{"compound": "LiCaRuGa3", "space_group": "R3m", "system": "-0.75% biaxial strain in the (0001) plane", "method": "PBEsol+DMFT", "electronic heat capacity coefficient [mJ/(mol K²)]": 12.180}
{"compound": "amorphous (ZrO2)0.84(TiO2)0.16", "method": "r2SCAN+rVV10", "remark": "a learned potential made the glass", "vibrational entropy at 300 K [k_B per atom]": 2.21, "E_ZPE [meV/atom]": 69.3}
{"compound": "Ni3P-type Ta3Ge", "method": "DFT (r2SCAN)", "energy above the ground-state hull [meV/atom]": 19, "cohesive energy [eV/atom]": 7.25, "DOS at the Fermi level [per eV per atom]": 0.61, "unrenormalized Sommerfeld coefficient γ_0 [mJ/(mol K²)]": 5.76, "D_calc [g cm⁻³]": 14.79, "formation enthalpy with spin-orbit coupling [eV/atom]": -0.325, "lab value": "density = 14.83 g/cm³ (Fe3P type, X-ray density, X-ray powder diffraction)"}
{"compound": "La2VIr3Ge4", "space_group": "P-4m2", "method": "DFT (r2SCAN)", "energy above the ground-state hull [meV/atom]": 66, "cohesive energy [eV/atom]": 5.72, "DOS at the Fermi level [per eV per atom]": 0.60, "unrenormalized Sommerfeld coefficient γ_0 [mJ/(mol K²)]": 14.2, "D_calc [g cm⁻³]": 10.41, "formation enthalpy with spin-orbit coupling [eV/atom]": -0.772}
{"compound": "Ru3AlGe2", "space_group": "P4/mmm", "method": "DFT (r2SCAN)", "energy above the ground-state hull [meV/atom]": 11, "cohesive energy [eV/atom]": 5.46, "DOS at the Fermi level [per eV per atom]": 0.26, "unrenormalized Sommerfeld coefficient γ_0 [mJ/(mol K²)]": 3.66, "D_calc [g cm⁻³]": 9.79}
{"compound": "La6RhIr", "space_group": "P-31c", "method": "DFT (r2SCAN)", "energy above the ground-state hull [meV/atom]": 61, "cohesive energy [eV/atom]": 4.96, "DOS at the Fermi level [per eV per atom]": 1.19, "unrenormalized Sommerfeld coefficient γ_0 [mJ/(mol K²)]": 22.32, "D_calc [g cm⁻³]": 6.61, "formation enthalpy with spin-orbit coupling [eV/atom]": -0.436}
{"compound": "Zr3CoGe3", "space_group": "C2/m", "method": "DFT (r2SCAN)", "energy above the ground-state hull [meV/atom]": 9, "cohesive energy [eV/atom]": 5.56, "DOS at the Fermi level [per eV per atom]": 0.43, "unrenormalized Sommerfeld coefficient γ_0 [mJ/(mol K²)]": 7.07, "D_calc [g cm⁻³]": 7.50}
{"compound": "Ta2Ru2RhCo3", "space_group": "C2/m", "method": "PBEsol+DMFT", "electronic heat capacity coefficient [mJ/(mol K²)]": 28.328}
{"compound": "Sc2MgCo", "space_group": "P4/mmm", "method": "DFT (r2SCAN)", "energy above the ground-state hull [meV/atom]": 0.0, "cohesive energy [eV/atom]": 3.85, "DOS at the Fermi level [per eV per atom]": 0.30, "unrenormalized Sommerfeld coefficient γ_0 [mJ/(mol K²)]": 2.84, "D_calc [g cm⁻³]": 3.64}
{"compound": "ScMg2Co", "space_group": "P4mm", "method": "DFT (r2SCAN)", "energy above the ground-state hull [meV/atom]": 76, "cohesive energy [eV/atom]": 3.12, "DOS at the Fermi level [per eV per atom]": 0.42, "unrenormalized Sommerfeld coefficient γ_0 [mJ/(mol K²)]": 3.92, "D_calc [g cm⁻³]": 3.31}
{"compound": "Ni3MnTe8", "space_group": "C2/m", "method": "r2SCAN+rVV10", "energy above the ground-state hull [meV/atom]": 30, "cohesive energy [eV/atom]": 3.44, "DOS at the Fermi level [per eV per atom]": 0.49, "unrenormalized Sommerfeld coefficient γ_0 [mJ/(mol K²)]": 13.8, "D_calc [g cm⁻³]": 7.35, "formation enthalpy with spin-orbit coupling [eV/atom]": -0.257}
{"compound": "WMnB", "space_group": "Pnma", "method": "DFT (r2SCAN)", "energy above the ground-state hull [meV/atom]": 4, "cohesive energy [eV/atom]": 6.15, "DOS at the Fermi level [per eV per atom]": 0.30, "unrenormalized Sommerfeld coefficient γ_0 [mJ/(mol K²)]": 2.13, "D_calc [g cm⁻³]": 12.99, "formation enthalpy with spin-orbit coupling [eV/atom]": -0.343}
{"compound": "Co3Cu (1 1 0) surface", "space_group": "P4/mmm", "system": "5.2 Å film", "method": "PBEsol+DMFT", "electronic heat capacity coefficient [mJ/(mol K²)]": 100.72}
{"compound": "Sr2InHfO6", "space_group": "P21/c", "method": "DFT (r2SCAN)", "energy above the ground-state hull [meV/atom]": 106, "cohesive energy [eV/atom]": 5.76, "DOS at the Fermi level [per eV per atom]": 0.65, "unrenormalized Sommerfeld coefficient γ_0 [mJ/(mol K²)]": 15.2, "D_calc [g cm⁻³]": 6.74, "formation enthalpy with spin-orbit coupling [eV/atom]": -2.819}
{"compound": "K2Li2SeS", "space_group": "Imma", "method": "PET-OMAD-S (machine-learned potential)", "mean coefficient of linear thermal expansion at T = 300 K [ppm/°C]": 28.45, "average Grüneisen parameter at 300 K": 1.319, "constant-pressure heat capacity (Cp) at 300 K [J/(mol K)]": 142.20, "absolute entropy at 298.15 K [J/(mol K)]": 192.66}
{"compound": "IrRh4", "space_group": "I4/m", "method": "PBEsol+DMFT", "electronic heat capacity coefficient [mJ/(mol K²)]": 17.070}